* buckhornite (Pb2BiAuTe2S3), calculated at 300 K: r²SCAN+rVV10 (remark: metallic, and in good metals electrons carry most of the heat; the lattice part leaves out scattering by electrons, so may be too high) lattice thermal conductivity 1.2 W/(m K), isotopically pure lattice thermal conductivity 1.2 W/(m K), lattice thermal conductivity in 100 nm grains 1.1 W/(m K), lattice thermal diffusivity 0.78 mm²/s, isochoric heat capacity 1.51 MJ/(m³ K), heat capacity weighted anharmonic linewidth percent of frequency 5.8
* Ni2CrS4 (Imma, orthorhombic): r2SCAN elastic constant (C11) 153 GPa, elastic constant (C12) 50.1 GPa, elastic constant (C13) 52.2 GPa, elastic constant (C22) 148 GPa, elastic constant (C23) 65.2 GPa, elastic constant (C33) 139 GPa
* CrB-type YGe, (001) in-plane biaxial strain of -1.6%: HSEsol (remark: without LO-TO splitting) highest zone-center phonon frequency 232 cm-1
* W(BO3)2 (C2/m, monoclinic): r²SCAN+rVV10 electron mass (along b) 0.61 m_e, electron mass (along a) 0.64 m_e, electron mass (normal to the ab plane) 3.3 m_e